{"formula": "CaMnIn2Cl6", "sg": "R-3", "xc": "r²SCAN+U+rVV10", "net magnetic moment μ [μB/atom]": 0.0}